Simulation summary

Calculations on the random-alloy phase of Nb3TeSe3 (space group P63/m) with r2SCAN+rVV10 yield an enthalpy of formation of -0.9 eV per atom.
Calculations on SiGe (space group I-4m2) with PET-OMat-S (machine-learned potential) yield an enthalpy of formation of 0.3 eV per atom.
With r2SCAN meta-GGA, we obtain for Y2BeAlBO7 (space group P21) an enthalpy of formation of -3.4 eV per atom.
With r2SCAN meta-GGA, we obtain for SrTaSbO6 (space group P-31c) an enthalpy of formation of -2.6 eV per atom.